Calculated properties

| Formula | Space group | Method | Specific surface energy [J m⁻²] |
|---|---|---|---|
| rhombohedral Nb8Rh(10-11) surface | R-3, #148 | r2SCAN | 2.53 |